Task: estimate the r2SCAN result for FePt2 (Immm).
Answer: volume of the conventional unit cell (Z = 2) 86.89 Å³

Q: What does r²SCAN+rVV10 give for V2Ni8AlGa (P-1)?
A: The volume of the conventional unit cell is 133.4 Å³ and the number of atoms in the cell is 12.

Q: What does LDA give for zinc-blende magnesium sulphide?
A: The volume of the conventional unit cell is 175.5 Å³ and the number of atoms in the cell is 8.

Q: What does PET-OMat-S (machine-learned potential) give for Au2AgZn4 (C2/m)?
A: The volume of the conventional unit cell (Z = 2) is 242.6 Å³.